orthorhombic LaMoN$_3$ (lanthanum molybdenum nitride) [Pmc2$_1$, #26] by r²SCAN+SOC → cell volume (Z = 2) 133.7 Å³, volume per atom 13.37 Å³
double perovskite Ca$_2$AlTaO$_6$ by BLYP → cell volume 232.2 Å³, number of atoms in the cell 20
tetragonal As4 Ga5 Sb1 [I$\bar{4}$, #82] by HISS → cell volume 470.4 Å³, number of formula units Z 2
orthorhombic Zr$_2$Co$_2$Li intermetallic [Immm, #71] by optB86b-vdW → cell volume 154.0 Å³, number of formula units Z 2
rhombohedral Br1 H2 La1 [R$\bar{3}$m, #166] by r²SCAN+D3(BJ) → cell volume (hexagonal axes, 24 atoms) 444.5 Å³
monoclinic Al2 As1 In3 Sb4 [C2, #5] by r²SCAN → cell volume 624.8 Å³, number of atoms in the cell 20
rhombohedral Se1 Te1 Zn2 [R3m, #160] by HSE06+D3 → cell volume (hexagonal axes) 297.8 Å³, number of atoms in the cell 12, volume per atom 24.82 Å³
tetragonal VP (vanadium phosphide) [I4$_1$md, #109] by r²SCAN+rVV10 → cell volume (8 atoms) 104.7 Å³
tetragonal Cl1 Cs2 N3 [I4/mmm, #139] by r²SCAN → cell volume (Z = 2) 331.1 Å³
hexagonal Na$_3$Bi [P6$_3$/mmc, #194] by r²SCAN+rVV10 → cell volume 242.2 Å³, number of formula units Z 2, volume per atom 30.27 Å³
rhombohedral LaIrNi$_2$ intermetallic [R3m, #160] by r²SCAN → cell volume (hexagonal axes, Z = 3) 226.5 Å³
berlinite (AlPO4) [P3121] by GGA-PBEsol → cell volume 237.6 Å³, number of formula units Z 3, volume per atom 13.20 Å³
monoclinic In1 Sb3 Se6 [P2$_1$/m, #11] by r²SCAN+rVV10 → cell volume 551.2 Å³, number of formula units Z 2
monoclinic Cd1 Hg1 Pb2 S3 Se1 [Pm, #6] by HSE → cell volume 247.9 Å³, number of formula units Z 1
trigonal S1 Se1 Te4 Zn6 [P3m1, #156] by GGA-PBEsol → cell volume (Z = 1) 306.7 Å³
tetragonal CeAgCuGe$_2$ (cerium silver copper germanide) [I$\bar{4}$m2, #119] by GGA-PBE → cell volume (Z = 2) 192.9 Å³, volume per atom 19.29 Å³
HfRuCoP2 [I-4m2] by r²SCAN → cell volume 134.1 Å³, number of atoms in the cell 10, volume per atom 13.41 Å³
tetragonal F1 Mg1 N1 Zn1 [I4$_1$md, #109] by HSE → cell volume (Z = 4) 173.3 Å³
tetragonal SrPbCr$_2$O$_8$ (strontium lead chromium oxide) [I$\bar{4}$m2, #119] by LAK → cell volume 379.1 Å³, number of formula units Z 2, volume per atom 15.80 Å³
hexagonal BaNi$_3$Li$_2$ intermetallic [P6/mmm, #191] by HSE12s → cell volume 94.42 Å³, number of atoms in the cell 6, volume per atom 15.74 Å³
orthorhombic Ta$_5$Ga$_{13}$ intermetallic [Cmmm, #65] by r²SCAN → cell volume (36 atoms) 566.3 Å³
orthorhombic As3 Cu1 Ge2 [Imm2, #44] by LDA → cell volume 256.1 Å³, number of formula units Z 2, volume per atom 21.34 Å³
GaHfS [P4/nmm] by r²SCAN → cell volume 104.3 Å³, number of formula units Z 2, volume per atom 17.38 Å³
tetragonal FeZnO$_2$ (iron zinc oxide) [P4mm, #99] by r²SCAN+rVV10 (remark: doubtful: it relaxed to a cell whose proportions differ from the given one's by over 8%) → cell volume (4 atoms) 51.68 Å³, volume per atom 12.92 Å³
L10 PdFe by GGA-PBEsol → cell volume (Z = 1) 26.34 Å³
orthorhombic Sc$_2$Mo$_3$Si$_4$ (scandium molybdenum silicide) [Pnma, #62] by r²SCAN → cell volume (Z = 4) 559.4 Å³
vacancy-ordered double perovskite Rb2PdBr6 [Fm-3m] by GGA-PBEsol → cell volume (36 atoms) 1097 Å³
beta-cristobalite SiO$_2$ [I$\bar{4}$2d, #122] by PET-OMat-S+D3(BJ) (machine-learned potential) → cell volume (Z = 4) 176.0 Å³, volume per atom 14.67 Å³
monoclinic Bi4 In1 Li1 Sb4 Te14 [P2/m, #10] by PBE+D3(BJ) → cell volume 753.6 Å³, number of atoms in the cell 24
tetragonal Hf$_2$ZrO$_6$ (hafnium zirconium oxide) [I4/mmm, #139] by SevenNet-0 (machine-learned potential) → cell volume 198.8 Å³, number of formula units Z 2
tetragonal AgZn$_2$GaTe$_4$ (silver zinc gallium telluride) [I$\bar{4}$2m, #121] by MACE-MPA-0 (machine-learned potential) → cell volume (16 atoms) 492.2 Å³
tetragonal Cl1 Cs2 I5 U1 [I4mm, #107] by r²SCAN+U → cell volume (Z = 2) 849.1 Å³, volume per atom 47.17 Å³